{"formula": "NbZrTi2O8", "sg": "I-4m2", "xc": "DFT-r2SCAN", "remark": "another spin order may be lower", "net magnetic moment [μB/formula unit]": 0.96}
{"formula": "Tm₃O₃ICl₂", "sg": "C2/m, #12", "xc": "DFT-PBE", "remark": "4f moments left out", "net magnetic moment [μB per formula unit]": 0.00}
{"formula": "Li₃Mg₃Cu₂", "sg": "I4̄m2, #119", "xc": "DFT-r2SCAN", "total magnetic moment [μB per formula unit]": 0.00}
{"formula": "KFe3O6", "sg": "C2/m", "xc": "r²SCAN+rVV10", "magnetic moment [μB/formula unit]": 0.00}
{"formula": "CrNbN₂", "sg": "P4/mmm, #123", "xc": "DFT-r2SCAN", "remark": "another spin order may be lower", "net magnetic moment [μB per formula unit]": 2.69}
{"formula": "Ni3V2O8", "sg": "Cmce", "xc": "BEEF-vdW", "net magnetic moment per f.u. [μ_B]": 2.00}
{"formula": "Ru₂FePb", "sg": "Fm3̄m, #225", "xc": "DFT-r2SCAN", "remark": "another spin order may be lower", "magnetic moment per formula unit [μB]": 4.42}
{"formula": "FeAs₄", "sg": "P2₁/c, #14", "xc": "DFT-r2SCAN", "total spin moment [μB per formula unit]": 0.00}
{"formula": "CuSnO₃", "sg": "R3̄, #148", "xc": "DFT-PBEsol", "remark": "another spin order may be lower", "magnetic moment [μB/formula unit]": 1.0}
{"formula": "SrLa₁₆Au₂₄Al₇", "sg": "Cm, #8", "xc": "DFT-r2SCAN", "total magnetic moment per formula unit [μB]": 0.00}
{"formula": "GeN", "sg": "P3̄m1, #164", "xc": "r²SCAN+rVV10", "net moment per formula unit [μB]": 0.00}
{"formula": "Dy₄GaS₂", "sg": "Cmcm, #63", "xc": "DFT-r2SCAN", "remark": "4f moments left out", "magnetic moment [μB/formula unit]": 0.00}
{"formula": "Ni₂Cu", "sg": "P3̄m1, #164", "xc": "HISS", "total magnetic moment [μB per formula unit]": 2.16}
{"formula": "AcFeO₆Br", "sg": "P312, #149", "xc": "PBEsol+SOC", "remark": "another spin order may be lower", "magnetic moment [μB per formula unit]": 2.00}
{"formula": "HoOF", "sg": "R-3m", "xc": "vdW-DF3-opt2", "remark": "4f moments left out", "total magnetic moment per formula unit [μB]": 0.00}
{"formula": "Ac₂O₃", "sg": "C2/m, #12", "xc": "DFT-r2SCAN", "net magnetic moment [μB/formula unit]": 0.00}
{"formula": "CuIn₂S₄", "sg": "P6₃mc, #186", "xc": "r²SCAN+rVV10", "magnetic moment [μB/formula unit]": 0.37}
{"formula": "Ca₃Bi₂O₇", "sg": "Cmc2₁, #36", "xc": "DFT-r2SCAN", "net moment per formula unit [μB]": 0.00}
{"formula": "Ac₂Te₃S₂", "sg": "Cmmm, #65", "xc": "DFT-r2SCAN", "total spin moment [μB per formula unit]": 0.00}
{"formula": "ZrVSe4", "sg": "Pc", "xc": "DFT-PBEsol", "remark": "another spin order may be lower", "magnetic moment [μB per formula unit]": 1.03}
{"formula": "spinel CdFe₂O₄", "xc": "PBE0", "remark": "in its own antiferromagnetic order", "magnetic moment [μB/formula unit]": 0.00}
{"formula": "Ba7HfN6", "sg": "Pbcn", "xc": "r²SCAN+rVV10", "net magnetic moment [μB per formula unit]": 0.00}
{"formula": "Pa₁₅SbN₁₆", "sg": "Im3̄m, #229", "xc": "DFT-PBEsol", "net magnetic moment per f.u. [μ_B]": 0.00}
{"formula": "MnSbS₃", "sg": "R3̄, #148", "xc": "optB88-vdW+U", "net moment [μB/formula unit]": 0.00}
{"formula": "Ca₄HfN₄", "sg": "I4̄2m, #121", "xc": "r²SCANh", "total spin moment per formula unit [μB]": 0.00}
{"formula": "Ni₃Bi₂S₂", "sg": "C2/m, #12", "xc": "DFT-PBE", "net magnetic moment [μB per formula unit]": 0.00}
{"formula": "C10H10N8Ni", "sg": "P-1", "xc": "r²SCAN+rVV10", "M_tot [μB per formula unit]": 0.00}
{"formula": "MnPdAs", "sg": "Pnma, #62", "xc": "DFT-r2SCAN", "magnetic moment [μB/formula unit]": 4.02}
{"formula": "Ti₂Nb₃Ga₃", "sg": "I4/m, #87", "xc": "DFT-r2SCAN", "net moment [μB/formula unit]": 0.00}
{"formula": "Cu₃Nb₄O₁₂", "sg": "Im3̄, #204", "xc": "DFT-r2SCAN", "remark": "the magnetic order is undecided", "total spin moment per formula unit [μB]": 1.00}
{"formula": "Na₃HI₂", "sg": "Cmcm, #63", "xc": "DFT-r2SCAN", "net magnetic moment per f.u. [μ_B]": 0.00}
{"formula": "Cs₂BaMnBr₆", "sg": "P3̄m1, #164", "xc": "DFT-PBEsol", "remark": "another spin order may be lower", "magnetic moment per formula unit [μB]": 5.0}